DFT results

Crystal; Symmetry; Theory; Result
PdRh3Sb2; Pmc21; r²SCAN; "energy above the convex hull 11 meV atom⁻¹; cohesive energy of the solid 4.66 eV per atom; N(EF) 0.29 per eV per atom; unenhanced Sommerfeld coefficient γ 4.14 mJ/(mol K²); theoretical density 11.04 g/cm³; ΔEf with SOC -0.399 eV per atom"
NTi3Zr; Pm-3m; r²SCAN; "vibrational entropy at 50 K 6.5 J/(mol K); vibrational entropy at 100 K 31.5 J/(mol K); vibrational entropy at 200 K 84.5 J/(mol K); vibrational entropy at 298 K 125.0 J/(mol K); vibrational entropy at 600 K 205.5 J/(mol K); vibrational entropy at 1000 K 268.0 J/(mol K)"